{"compound": "Y6Ga2Bi", "space_group": "Immm", "method": "r2SCAN meta-GGA", "magnetic moment [μB per formula unit]": 0.00}
{"compound": "MnP-type PtGe", "space_group": "Pnma", "method": "r²SCAN+rVV10", "magnetic moment [μB per formula unit]": 0.00}
{"compound": "n = 2 Ruddlesden–Popper Sr3Ti2O7", "method": "r2SCAN meta-GGA", "magnetic moment [μB per formula unit]": 0.00}
{"compound": "TaV2Au2", "space_group": "I4/mmm", "method": "r2SCAN meta-GGA", "magnetic moment [μB per formula unit]": 0.00}
{"compound": "Sc3Cu3Sb4", "space_group": "I-43d", "method": "r²SCAN+rVV10", "magnetic moment [μB per formula unit]": 0.00}
{"compound": "L12 TaRh3", "space_group": "Pm-3m", "method": "DFT (PBE)", "magnetic moment [μB per formula unit]": 0.00}
{"compound": "Ba2YCu3O7", "space_group": "Pmmm", "method": "PBE+D3", "magnetic moment [μB per formula unit]": 0.00}
{"compound": "LiZnSCl", "space_group": "R3m", "method": "r2SCAN meta-GGA", "magnetic moment [μB per formula unit]": 0.00}
{"compound": "MgBAsO5", "space_group": "P2_1/c", "method": "r2SCAN meta-GGA", "magnetic moment [μB per formula unit]": 0.00}
{"compound": "NaHoO2", "space_group": "R-3m", "method": "r2SCAN meta-GGA", "remark": "4f moments left out", "magnetic moment [μB per formula unit]": 0.00}
{"compound": "CuAlTeSe", "space_group": "P222_1", "method": "r²SCAN+rVV10", "magnetic moment [μB per formula unit]": 0.00}
{"compound": "KCoGaF6", "space_group": "P312", "method": "HSE06 hybrid DFT", "remark": "another spin order may be lower", "magnetic moment [μB per formula unit]": 3.00}
{"compound": "C3H4O2Se", "space_group": "P-1", "method": "r²SCAN+rVV10", "magnetic moment [μB per formula unit]": 0.00}
{"compound": "Ba2SrI6", "space_group": "Immm", "method": "r²SCAN+rVV10", "magnetic moment [μB per formula unit]": 0.00}
{"compound": "CaGe2NbO7", "space_group": "C2", "method": "r2SCAN meta-GGA", "magnetic moment [μB per formula unit]": 1.00}
{"compound": "Sc2Co3Si", "space_group": "P63/mmc", "method": "r2SCAN meta-GGA", "magnetic moment [μB per formula unit]": 0.00}
{"compound": "Hf2TiO6", "space_group": "Cc", "method": "r2SCAN meta-GGA", "magnetic moment [μB per formula unit]": 0.00}
{"compound": "PdCo4Ag", "space_group": "F-43m", "method": "r2SCAN meta-GGA", "remark": "another spin order may be lower", "magnetic moment [μB per formula unit]": 8.02}
{"compound": "HgTaSeS", "space_group": "Pc", "method": "r²SCAN+rVV10", "magnetic moment [μB per formula unit]": 0.00}
{"compound": "MgCd2ZnTe4", "space_group": "P-4m2", "method": "r2SCAN meta-GGA", "magnetic moment [μB per formula unit]": 0.00}
{"compound": "U2N2Te", "space_group": "I4/mmm", "method": "HISS", "magnetic moment [μB per formula unit]": 4.0}
{"compound": "LuCo3", "space_group": "R-3m", "method": "r2SCAN meta-GGA", "magnetic moment [μB per formula unit]": 4.27}
{"compound": "Mg4CdSe5", "space_group": "Cmc2_1", "method": "r²SCAN+rVV10", "magnetic moment [μB per formula unit]": 0.00}
{"compound": "FeCoMn4", "space_group": "P2_1/m", "method": "DFT (PBEsol)", "remark": "doubtful", "magnetic moment [μB per formula unit]": 0.36}
{"compound": "NpAsTe", "space_group": "P4/nmm", "method": "r2SCAN meta-GGA", "remark": "other calculations of this phase find no net moment", "magnetic moment [μB per formula unit]": 3.55}
{"compound": "Sc3TaB6", "space_group": "Amm2", "method": "r2SCAN meta-GGA", "magnetic moment [μB per formula unit]": 0.00}
{"compound": "Lu4Hf3O12", "space_group": "P-1", "method": "r2SCAN meta-GGA", "magnetic moment [μB per formula unit]": 0.00}
{"compound": "Cr3Si11O16Se9", "space_group": "R-3m", "method": "r²SCAN+rVV10", "magnetic moment [μB per formula unit]": 0.00}
{"compound": "NdNi4In", "space_group": "F-43m", "method": "DFT (PBEsol)", "remark": "other calculations of this phase find no net moment", "magnetic moment [μB per formula unit]": 2.79}
{"compound": "Li2Ni2Tc2O7", "space_group": "C2/m", "method": "r²SCAN+U", "magnetic moment [μB per formula unit]": 0.00}
{"compound": "stannite Cu2ZnGeS4", "space_group": "I-42m", "method": "r²SCANh", "magnetic moment [μB per formula unit]": 0.00}
{"compound": "ScSn4Nb3O13", "space_group": "P1", "method": "r2SCAN meta-GGA", "magnetic moment [μB per formula unit]": 0.00}